Compound, Symmetry, System, Functional, Result
AuSeO3Cl, No. 2, -, r2SCAN+rVV10, Au 5d electron count per atom (filled states) 8.9; DOS-weighted average of E − E_VBM over occupied Au 5d states -3.42 eV; Se 4p electron count per atom (filled states) 2.1; DOS-weighted average of E − E_VBM over occupied Se 4p states -4.95 eV; Cl 3p electron count per atom (filled states) 5.4; DOS-weighted average of E − E_VBM over occupied Cl 3p states -1.49 eV
Fe2MgO5, No. 63, 300 K, r2SCAN+U, Λ_median of heat-carrying phonons 34 nm; median group speed of heat-conducting phonon modes 3.7 km s⁻¹; τ_median of heat-conducting phonons 6.7 ps